CaPdAuGa2 [I-4m2] / PBEsol+DMFT / electronic heat capacity coefficient γ: 4.870 mJ/(mol K²)